Simulation summary

| crystal | space group | theory | result |
|---|---|---|---|
| Mg₂WPt₉ | P4/mmm | r²SCAN | absorption length at 30.4 nm (TDDFT) 10.9 nm; absorption length at 58.4 nm (TDDFT) 5.0 nm; TDDFT reflectance at 30.4 nm 1.85 %; TDDFT reflectance at 58.4 nm 20.9 %; ratio of the absorption depth at 30.4 nm to that at 58.4 nm 2.19 |
| orthorhombic PdGe | - | r²SCAN | absorption length at 30.4 nm (TDDFT) 16.0 nm; absorption length at 58.4 nm (TDDFT) 12.1 nm; TDDFT reflectance at 30.4 nm 0.72 %; TDDFT reflectance at 58.4 nm 8.5 % |